First-principles data

## GaSnTe2 (P4/mmm, No. 123)
DFT (r2SCAN) results
unit cell volume (4 atoms): 115.9 Å³
volume per atom: 28.97 Å³

## Ni3Sn4 (C2/m, No. 12)
DFT (PBEsol) results
unit cell volume (14 atoms): 244.4 Å³